Calculated properties

At the BEEF-vdW level, Sc2Pt [Pnma] (compare: elements) shows a formation energy calculated with the BEEF-vdW functional of -0.939 eV atom⁻¹ and a formation energy uncertainty from the BEEF-vdW ensemble of 0.155 eV atom⁻¹.
According to BEEF-vdW, Cr5B4 [P-4m2] (compare: mixture) has a formation energy calculated with the BEEF-vdW functional of -0.429 eV atom⁻¹, a formation energy uncertainty from the BEEF-vdW ensemble of 0.111 eV atom⁻¹, a spread of ΔE = E − E(competing-phase mixture) of 10 meV per atom and an ensemble probability of stability against decomposition into its competing phases of 0.00 %.